Simulation summary

| formula | symmetry | functional | result |
|---|---|---|---|
| As1 Ce3 Cl2 S5 | Cc | r²SCAN | 3p orbital population per S atom (occupied states) 4.6; S 3p-band center vs. VBM (occupied states) -3.12 eV; 3p orbital population per Cl atom (occupied states) 5.4; Cl 3p-band center vs. VBM (occupied states) -4.06 eV |
| Mg3Al | Pm-3m | r²SCAN | 3p orbital population per Al atom (occupied states) 3.5; centre of gravity of the occupied Al 3p states with respect to the Fermi energy -2.44 eV |
| Ba8 P1 Sn2 | C2/m | r²SCAN | 3p orbital population per P atom (occupied states) 4.9; centre of gravity of the occupied P 3p states with respect to the Fermi energy -2.16 eV |
| Al5 Co1 Y1 | P4/mmm | r²SCAN | 4d orbital population per Y atom (occupied states) 2.7; centre of gravity of the occupied Y 4d states with respect to the Fermi energy -2.58 eV; 3d orbital population per Co atom (occupied states) 8.1; centre of gravity of the occupied Co 3d states with respect to the Fermi energy -1.92 eV; 3p orbital population per Al atom (occupied states) 2.1; centre of gravity of the occupied Al 3p states with respect to the Fermi energy -3.39 eV |
| Rb3Lu(PO4)2 (rubidium lutetium double phosphate) | P-3m1 | r²SCAN | 4p orbital population per Rb atom (occupied states) 6.0; Rb 4p-band center vs. VBM (occupied states) -9.08 eV; 5d orbital population per Lu atom (occupied states) 1.3; Lu 5d-band center vs. VBM (occupied states) -3.77 eV; 4f orbital population per Lu atom (occupied states) 14; Lu 4f-band center vs. VBM (occupied states) -1.81 eV |
| HgCdPo2 | R3m | r²SCAN+rVV10 | 5d orbital population per Hg atom (occupied states) 10; centre of gravity of the occupied Hg 5d states with respect to the Fermi energy -6.97 eV; 4d orbital population per Cd atom (occupied states) 10; centre of gravity of the occupied Cd 4d states with respect to the Fermi energy -8.73 eV; 6p orbital population per Po atom (occupied states) 4.9; centre of gravity of the occupied Po 6p states with respect to the Fermi energy -2.18 eV |
| C9H6O4Zn | P21/c | r²SCAN+rVV10 | 2p orbital population per O atom (occupied states) 4.8; O 2p-band center vs. VBM (occupied states) -3.70 eV |
| Mo3 N1 Pd1 | Pm-3m | r²SCAN | 4d orbital population per Mo atom (occupied states) 5.0; centre of gravity of the occupied Mo 4d states with respect to the Fermi energy -2.72 eV; 4d orbital population per Pd atom (occupied states) 9.1; centre of gravity of the occupied Pd 4d states with respect to the Fermi energy -3.56 eV; 2p orbital population per N atom (occupied states) 4.0; centre of gravity of the occupied N 2p states with respect to the Fermi energy -6.86 eV |